DFT results

- Zr3C2 in P-3m1, no. 164: PBEsol ρ(300 K) 29.7 micro-ohm cm
- TaW2MoCo2 in Fmm2: r2SCAN ρ(300 K) 69.4 micro-ohm cm
- ZrAl in Pnma, no. 62: r2SCAN ρ(300 K) 60.2 micro-ohm cm; vs measured: ZrAl (Cmcm): resistivity = 105 μΩ cm (293 K)
- LiC6 in P6_3/mmc, no. 194: r2SCAN ρ(300 K) 3.9 micro-ohm cm; vs measured: LiC6 (P6/mmm): resistivity = 55.6 μΩ cm (along c, conductivity, first-stage graphite intercalation compound)